- ZrSnO4 (I-4m2), electrons: r2SCAN + spin-orbit coupling thermoelectric power at 600 K and a carrier density of 1e+18 cm⁻³ -494 μV/K, thermoelectric power at 600 K and a carrier density of 1e+19 cm⁻³ -299 μV/K, thermoelectric power at 600 K and a carrier density of 1e+20 cm⁻³ -125 μV/K
- CaSnSeS (Pmm2), holes: HSE06 + spin-orbit coupling thermoelectric power at 600 K and a carrier density of 1e+18 cm⁻³ 130 μV/K, thermoelectric power at 600 K and a carrier density of 1e+19 cm⁻³ 166 μV/K, thermoelectric power at 600 K and a carrier density of 1e+20 cm⁻³ 72 μV/K